Simulation summary

| crystal | symmetry | case | experimental value | method | electron work function [eV] |
|---|---|---|---|---|---|
| CaCu5-type YNi5 | - | (0001) facet, terminated by 3 Ni, with YNi2 beneath | - | r²SCAN | 4.70 |
| Sr5Cd2Sb5F | Cmcm | (001) facet, terminated by half a layer of Sr, with Cd beneath | - | r2SCAN+rVV10 | 2.83 |
| La2Ni3Ru | R-3m | (01-12) facet, terminated by 2 Ni, with La beneath | - | r²SCAN | 3.52 |
| MgCu2-type BaPd2 | - | (111) facet | - | r2SCAN+rVV10 | 2.32 |
| Zr4AlC2 | Cmcm | (001) facet, terminated by half a layer of ZrAl, with Zr beneath | - | r²SCAN | 3.57 |
| RbNi4As3 | P4/mmm | (001) surface, no spin | - | PBEsol | 1.22 |
| Hf3Si2 | P4/mbm | (100) facet | - | r²SCAN | 3.75 |
| MgRhF6 | R-3 | (0001) facet, terminated by 3 F, with Rh beneath | - | r²SCAN | 8.90 |
| Nb2RhAl3 | P63/mmc | (0001) facet, terminated by 3 Al, with Nb beneath | - | r²SCAN | 4.40 |
| V3Cu | Cmmm | (010) facet, 9.7 Å film | - | HISS | 4.31 |
| FeNi9Ga2 | P4/mmm | (113) facet | - | r²SCAN | 4.85 |
| PaZr2 | Cmcm | (011) facet | - | r2SCAN+rVV10 | 3.67 |
| ordered Hf0.5Ti0.5Te2 | P2/m | free-standing 2D crystal, 1 layer | - | rVV10 | 4.95 |
| Ti2NbTl | Cmcm | (100) surface | - | r²SCAN | 3.40 |
| LiCo2Ge | Fm-3m | (100) facet, LiGe-terminated, with 2 Co beneath | - | r²SCAN | 2.92 |
| PtCu2 | P-3m1 | (10-10) facet, 4.6 Å film | - | TM | 5.16 |
| AlB2-type ScB2 | - | (11-22) facet | ScB2 (P6/mmm): work function 2.8 eV (Richardson value, stabilized emission, thermionic emission) | r²SCAN | 3.67 |
| NaZn13-type LaCu13 | - | (111) facet, terminated by half a layer of Cu, with La beneath | - | r²SCAN | 3.60 |
| Ti7MoN8 | Fm-3m | (100) facet, Ti4N4-terminated, with Ti3MoN4 beneath | - | r²SCAN | 2.90 |
| Mn4FeCo3 | Immm | (015) facet | - | r²SCAN | 3.82 |
| Hf2S3 | Cc | (001) facet, terminated by 3 S, with 3 Hf, 3 S and Hf beneath | - | r²SCAN | 5.23 |
| Ni3Ga3Si4 | Im-3m | (111) facet, no spin | - | r²SCAN | 4.54 |
| ErHg3 | P63/mmc | (10-10) facet | - | r²SCAN | 4.11 |
| La2NiPd3Ga2 | P3m1 | (0001) facet, La-terminated, with Pd, Ga, Pd, La and Pd beneath | - | r²SCAN | 2.87 |
| Ti3TaC4 | Cmmm | (010) surface, ending in Ti2C2 over TiTaC2 | - | r²SCAN | 4.14 |
| BaCa2Zn2Ga2 | R-3m | (11-20) surface, 9.1 Å film | - | PBEsol | 3.18 |
| Mn3Co4Si | R-3m | (01-15) facet | - | r²SCAN | 4.23 |
| LuNi | Pm-3m | (221) surface, no spin | - | r²SCAN | 3.27 |
| TlCu2Se2 | I4/mmm | (103) facet | - | r²SCAN | 4.87 |
| Ni3Sn-type ZrNi3 | - | (0001) facet, no spin | - | r²SCAN | 4.60 |
| Fe3Pd8 | C2/m | (31-2) facet | - | r²SCAN | 4.82 |
| PrCr2Si2C | P4/mmm | (001) facet | - | r²SCAN | 2.38 |